{"formula": "GdPdSn", "sg": "Pnma, No. 62", "xc": "r²SCAN", "mean Gd Bader volume [Å^3]": 18.5, "mean Pd Bader volume [Å^3]": 23.9, "mean Sn Bader volume [Å^3]": 25.0}
{"formula": "Tl3Re2NBr10", "sg": "I4/mmm, No. 139", "xc": "r2SCAN+rVV10", "mean Tl Bader volume [Å^3]": 30.7, "mean Re Bader volume [Å^3]": 13.8, "mean N Bader volume [Å^3]": 13.9, "mean Br Bader volume [Å^3]": 33.2}
{"formula": "CrMnCoGe", "sg": "F-43m, No. 216", "xc": "r²SCAN", "mean Cr Bader volume [Å^3]": 11.3, "mean Mn Bader volume [Å^3]": 11.3, "mean Co Bader volume [Å^3]": 12.4, "mean Ge Bader volume [Å^3]": 15.6}
{"formula": "PdAgZn4", "sg": "C2/m, No. 12", "xc": "r²SCAN", "mean Pd Bader volume [Å^3]": 17.5, "mean Ag Bader volume [Å^3]": 17.4, "mean Zn Bader volume [Å^3]": 13.0}